Calculated properties

With r²SCAN, we obtain for Y3Pd12Ga [P4/mmm] a cell volume V of 265.0 Å³ and a number of formula units Z of 1.
With r²SCAN, we obtain for Ag(AsF6)F [Imma] a cell volume V (Z = 4) of 551.2 Å³ and a volume per atom of 15.31 Å³.
Calculations on MoSn2S5Se [P3m1] with vdW-DF3-opt2 yield a unit cell volume (9 atoms) of 193.1 Å³.
With PET-MAD-S 1.6 (machine-learned potential), we obtain for In2AlSb3 [P3m1] a volume of the conventional unit cell (Z = 1) of 198.4 Å³.